r2SCAN+rVV10 run on ZrRh3(110)/Cu2SnS3(010) interface finished: shortest distance across = 2.24 Å, interface dipole = -0.508 eV
r2SCAN+rVV10 run on Fm-3m Al(111) on R-3c Al2O3(11-23), fit 2 finished: shortest distance across = 1.89 Å, interface dipole = 1.48 eV
r2SCAN+rVV10 run on NbSi2(0001)/hexagonal MoTe2(0001) interface finished: shortest distance across = 2.87 Å, interface dipole = -0.18 eV
r2SCAN+rVV10 run on P63/mmc AuSn(0001) on Pnma Sb2S3(100) finished: shortest distance across = 2.39 Å, interface dipole = -0.25 eV
r2SCAN+rVV10 run on Fm-3m BaF2(110) on Pn-3m Cu2O(110) finished: shortest distance across = 2.08 Å
r2SCAN+rVV10 run on AuSn(10-11)/LaAsTe(101) interface finished: shortest distance across = 2.84 Å, interface dipole = 0.77 eV
r2SCAN+rVV10 run on Fm-3m LaMg3(100) on Fm-3m CaO(100) finished: shortest distance across = 2.13 Å, interface dipole = 2.75 eV
r2SCAN+rVV10 run on Fm-3m CdF2(111) on I-42d SiO2(110) finished: shortest distance across = 1.62 Å